DFT results

[PBE] B2 NiAl (Pm-3m): cell volume V = 24.21 Å³, number of atoms in the cell = 2
[PBE] layered LiCoO2 (R-3m): cell volume V (hexagonal axes, Z = 3) = 99.63 Å³
[r2SCAN] CsK₂F₃ (No. 164): cell volume V (6 atoms) = 128.2 Å³
[optB88-vdW] CSi3 (Fmm2): cell volume V = 257.2 Å³, number of formula units Z = 4
[Tersoff (force field)] GeSi₇ (No. 6): cell volume V = 162.7 Å³, number of formula units Z = 1
[PBEsol] Fe₂Rh₃Au₃Al₄ (No. 139): cell volume V = 338.3 Å³, number of formula units Z = 2
[r²SCAN+rVV10] Sr₃InBi₃ (No. 62): cell volume V (28 atoms) = 1013 Å³
[MACE-MPA-0 (machine-learned potential)] CuZnHgBSe4 (I-4): cell volume V (Z = 2) = 350.0 Å³, volume per atom = 21.87 Å³
[HSE06] Fr₂TaOCl₅ (No. 107): cell volume V = 599.5 Å³, number of formula units Z = 2
[r2SCAN] MoRu2 (C2/m): cell volume V = 170.4 Å³, number of formula units Z = 4, volume per atom = 14.20 Å³
[r2SCAN] Sc4TaN5 (Immm): cell volume V (Z = 2) = 221.4 Å³, volume per atom = 11.07 Å³
[r2SCAN] ZrRuTe (F-43m): cell volume V = 249.0 Å³, number of formula units Z = 4, volume per atom = 20.75 Å³
[PET-OMat-S (machine-learned potential)] Pb₂SeTe (No. 122): cell volume V (16 atoms) = 718.0 Å³
[r2SCAN] Ti2VC3 (P63/mmc): cell volume V (12 atoms) = 116.4 Å³
[r2SCAN] Cu₂GaBSe₄ (No. 82): cell volume V (16 atoms) = 308.5 Å³
[vdW-DF] rhombohedral LN (No. 161): cell volume V (hexagonal axes) = 338.2 Å³, number of atoms in the cell = 30, volume per atom = 11.27 Å³
[PET-MAD-S 1.6 (machine-learned potential)] Ta4Nb5W (Amm2): cell volume V = 358.6 Å³, number of formula units Z = 2
[optB88-vdW] MoSTe (No. 160): cell volume V (hexagonal axes, 9 atoms) = 199.6 Å³, volume per atom = 22.18 Å³
[PBEsol] Ni₄InSn₂Sb (No. 25): cell volume V (8 atoms) = 127.8 Å³, volume per atom = 15.97 Å³
[PBE] Ti₃AlGe₂ (No. 194): cell volume V (12 atoms) = 216.6 Å³, volume per atom = 18.05 Å³
[PBEsol] TiNbMo₂ (No. 44): cell volume V = 127.0 Å³, number of atoms in the cell = 8, volume per atom = 15.88 Å³
[PBEsol] In₂GaP₂As (No. 119): cell volume V (12 atoms) = 292.8 Å³, volume per atom = 24.40 Å³
[r²SCAN+rVV10] sulvanite Cu₃VS₄ (No. 215): cell volume V (Z = 1) = 152.0 Å³
[r2SCAN] CdZn₃SeTe₃ (No. 156): cell volume V (8 atoms) = 229.4 Å³